Calculated properties

Compound  Symmetry  Method  Result
Ba1 Cu1 Er1 S3  Cmcm  r2SCAN with spin–orbit coupling  undoped Seebeck coefficient (900 K) -421 μV/K
As1 Rh1 S4  C2/m  HSE06 with spin–orbit coupling  undoped Seebeck coefficient (best conducting, 900 K) -156 μV/K; undoped Seebeck coefficient (second, 900 K) 483 μV/K; undoped Seebeck coefficient (third, 900 K) 67 μV/K